DFT results

ZnGa2SiAs4 (I-42m, no. 121) by DFT-PBEsol => unit-cell volume (16 atoms) 352.4 Å³
Hf4ZrN5 (Immm, no. 71) by DFT (LDA) => unit cell volume (20 atoms) 224.3 Å³
MgZrSc5Sn (Amm2) by PET-OMat-S (machine-learned potential) => unit-cell volume (16 atoms) 370.8 Å³, volume per atom 23.18 Å³
Ba2MgAu (P4/mmm, no. 123) by DFT-r2SCAN => conventional cell volume (Z = 1) 145.8 Å³